Within r²SCAN, Al3Ga2P3Sb2 (space group #160) is found to have a volume of the conventional unit cell (hexagonal axes) of 711.9 Å³ and a number of formula units Z of 3.
TiAuAl (space group #63) was studied in HSE, where its volume of the conventional unit cell (Z = 4) equals 194.3 Å³.